Simulation summary

Calculations on tetragonal V2CrMn3 (space group P4/mmm) with DFT (r2SCAN) yield an ε1 at 633 nm of 1.7 and a dielectric loss factor ε″ at 633 nm wavelength of 22.
With DFT (r2SCAN), we obtain for tetragonal Rh2InSn (space group P4/mmm) an ε1 at 633 nm of 3.3 and a dielectric loss factor ε″ at 633 nm wavelength of 17.
With DFT (r2SCAN), we obtain for tetragonal MgNi2Zn (space group I4/mmm) an ε1 at 633 nm of -8.1 and a dielectric loss factor ε″ at 633 nm wavelength of 14.
Calculations on tetragonal Y2NiPt4Si3 (space group P-4m2) with DFT (r2SCAN) yield an ε1 at 633 nm of -2.3 and a dielectric loss factor ε″ at 633 nm wavelength of 15.